Calculated properties

Crystal; Space group; Functional; Result; observed
rock-salt CsBr; Fm-3m; DFT (PBEsol); "average linear CTE at room temperature 37.98 10⁻⁶/K; Grüneisen constant γ at room temperature 1.623; heat capacity at room temperature under constant pressure 52.28 J/(mol K); S at 298.15 K 117.08 J/(mol K)"; "CsBr (Pm-3m): linear thermal expansion coefficient 47.9 10⁻⁶/K (293 to 323 K), heat capacity 51.8 J/(mol K) (298 K), standard entropy 117 J/(mol K) (298 K); CsBr (phase not stated): Grüneisen parameter 1.93 (at normal volume (V/V0 = 1))"
tetragonal lithium nickel iron oxide LiNi2FeO4; I4/mmm; r2SCAN+U, quasi-harmonic to first order, at constant pressure, with the electrons' part, if any; heat capacity at constant pressure at room temperature (r2SCAN+U) 160.8 J/(mol K); -